BaNb₂As₂ (I4/mmm, #139) by r2SCAN => mean Bader basin volume (Ba) 26.4 Å³, mean Bader basin volume (Nb) 17.7 Å³, mean Bader basin volume (As) 28.2 Å³
Sc3Pd4Cd (R-3m) by r2SCAN => volume 17.5 Å³ per atom
Ni2AuAl (P4/mmm) by r2SCAN => states at Fermi level with spin-orbit coupling 0.28 per eV per atom
AgInHfTe3 (P21/m) by r2SCAN+rVV10 => field gradient Vzz (Ag) -0.87 ×10²¹ V/m², field gradient's asymmetry (Ag) 0.35, field gradient Vzz (In) 3.24 ×10²¹ V/m², field gradient's asymmetry (In) 0.32, quadrupole coupling size (In) 60.5 MHz, highest NQR line (In) 10.0 MHz